r²SCAN predicts that the (11-20) surface plane of CoPdNi2 [#187] (6.4 Å film) has a DOS near E_F (about ±0.2 eV) of 0.909 states/eV per atom, a spin polarisation near the Fermi level of -74.69 % and a largest local magnetic moment (spin contribution) of 2.152 μB.
LDA+SOC gives La3AlO [#221] a DOS near E_F (about ±0.2 eV) of 0.660 states/eV per atom.